Computed values

r2SCAN+rVV10 gives rock-salt potassium hydride (100)/tetragonal lead titanate (100) an ideal work of separation of 1.77 J m-2, a minimum interfacial distance of 1.95 Å and a dipole-induced potential shift at the interface of -2.06 eV.
r2SCAN+rVV10 predicts that bcc tantalum(110)/rhombohedral NaScO2(10-14) (remark: this method failed a lab check: work of separation) has an ideal work of separation of 1.09 J m-2.
r2SCAN+rVV10 gives chromium(110) on top of CrB-structured niobium monoboride (010) an ideal work of separation of 4.15 J m-2, a work of adhesion (lesser of the work of separation and twice the metal surface energy) of 4.15 J m-2, a contact angle θ of 71 ° and an interface spacing of 2.35 Å.
r2SCAN+rVV10 predicts that cubic rhodium silicide (100)/tetragonal zinc fluoride (100) (remark: this method failed a lab check: work of separation) has an ideal work of separation of 0.826 J m-2.
r2SCAN+rVV10 gives cubic indium phosphide (110)/rhombohedral barium titanate (11-20) an ideal work of separation of 1.12 J m-2, a minimum interfacial distance of 2.22 Å and a dipole-induced potential shift at the interface of 1.63 eV.
r2SCAN+rVV10 gives Fm-3m KF(100) on Fm-3m SrO(100), fit 2 an ideal work of separation of 0.269 J m-2, a minimum interfacial distance of 2.79 Å and a dipole-induced potential shift at the interface of -0.635 eV.
r2SCAN+rVV10 predicts that NaTl-type LiGa(100)/orthorhombic Sr3GeO(010) (remark: this method failed a lab check: work of separation) has an ideal work of separation of 1.26 J m-2.
r2SCAN+rVV10 gives antifluorite diiridium phosphide (111)/X1-La2SiO5(100) (remark: this method failed a lab check: work of separation) an ideal work of separation of 1.12 J m-2.